DFT results

We ran PBE+D3(BJ) on Cd2AsI [P3m1] and found that its volume of the unit cell (Z = 1) is 132.7 Å³ and its volume per atom is 33.18 Å³. We ran r²SCAN+rVV10 on Sc2GaTe [Cmcm] and found that its volume of the unit cell is 357.0 Å³ and its number of atoms in the cell is 16. When BeB2 [R-3m] is calculated with r2SCAN meta-GGA, the volume of the unit cell (hexagonal axes, Z = 6) is 121.1 Å³. When InGeP [P6_3mc] is calculated with DFT (PBEsol), the volume of the unit cell (6 atoms) is 126.2 Å³.